r2SCAN+rVV10 gives Au(111) on Pd2Si(11−21) (Fe2P structure) a work of separation W_sep of 2.35 J m⁻², a min(W_sep, 2γ_metal) of 2.35 J m⁻², a θ_c of 23 deg and an equilibrium interfacial distance d_0 of 1.96 Å. r2SCAN+rVV10 predicts that C2/m NbSb2(001) on C2/m CuAl(11-2) has a work of separation W_sep of 2.60 J m⁻², a minimum interfacial distance of 2.55 Å and a contact potential difference of -0.62 eV.